crystal  space group  system  functional  maximum power factor divided by relaxation time at 300 K [×10¹⁰ W/(m K² s)]  maximum power factor divided by relaxation time at 600 K [×10¹⁰ W/(m K² s)]  maximum power factor divided by relaxation time at 900 K [×10¹⁰ W/(m K² s)]
Sr2Zn2O2TeS  P3m1, trigonal  hole carriers  HSE06 with spin–orbit coupling  4.5  7.8  11